| Compound | Symmetry | Theory | Result |
|---|---|---|---|
| PdPt2Cu3 | P4/mmm, No. 123 | r²SCAN | states at Fermi level with spin-orbit coupling 0.68 per eV per atom |
| Au2GaBi | Pmmn, No. 59 | r²SCAN | states at Fermi level with spin-orbit coupling 0.38 per eV per atom |
| TiNi4Pt3 | I4/mmm, No. 139 | r²SCAN | states at Fermi level with spin-orbit coupling 0.65 per eV per atom; cohesive energy with spin-orbit coupling 5.16 eV/atom |
| Pt4Au | Immm, No. 71 | r²SCAN | states at Fermi level with spin-orbit coupling 1.20 per eV per atom |
| Hf2TaFe5B2 | P4/mbm, No. 127 | r²SCAN | states at Fermi level with spin-orbit coupling 0.17 per eV per atom; cohesive energy with spin-orbit coupling 5.79 eV/atom |
| Ta5N6 | P63/mcm, No. 193 | r²SCAN | states at Fermi level with spin-orbit coupling 0.36 per eV per atom; cohesive energy with spin-orbit coupling 7.33 eV/atom |
| HfTiSnC | P-6m2 | r²SCAN | states at Fermi level with spin-orbit coupling 0.41 per eV per atom |
| ScAu2Zn2 | P21/m | r²SCAN | states at Fermi level with spin-orbit coupling 0.32 per eV per atom |